Calculations on Sr2Pt4SbAs3 in P-4m2, #115 with r2SCAN yield a states at the Fermi level of 0.52 per eV per atom.